{"formula": "Ir3Si", "sg": "Pm-3m", "xc": "DFT (PBEsol)", "lowest zone-center optical phonon frequency (negative if imaginary) [1/cm]": 66.41}